Simulation summary

Within PET-OMAD-S (machine-learned potential), W3Nb3Pt2 (P-4m2) is found to have a cell volume V of 129.0 Å³ and a number of atoms in the cell of 8.